Calculated properties

At the r2SCAN level, Al<sub>3</sub>IrCo<sub>2</sub> [P4/mmm, No. 123] shows a magnetic moment of 0.00 μB/atom. At the r2SCAN level, Ca<sub>2</sub>Sr<sub>3</sub> [R-3m, No. 166] shows a magnetic moment of 0.00 μB/atom. At the AM05 level, ReKBr<sub>6</sub> [R-3, No. 148] (-3% biaxial strain in the (0001) plane) shows a magnetic moment of 0.25 μB/atom. According to MS-B86bl, RhMn<sub>2</sub>Ge [P4/mmm, No. 123] has a magnetic moment of 1.80 μB/atom.